Computed values

2H delafossite CuAlO2, 600 K | r²SCAN | median MFP of heat-carrying phonons 22 nm | median group velocity of heat-carrying phonons 4.9 km/s | median τ of heat-carrying phonons 3.6 ps
CaIn5O8 in F-43m, at 15 GPa | GGA-PBEsol | density of states N(E) averaged over approximately EF ± 0.4 eV 0.080 states/eV per atom
SrP6 in Fddd | SCAN+rVV10 | V/N 21 Å^3/atom
Ca2PdGe3 in P6/mmm, (11-20) surface, terminated by a half-occupied layer of CaGe2 over CaPdGe | r²SCAN | work function Φ 3.7 eV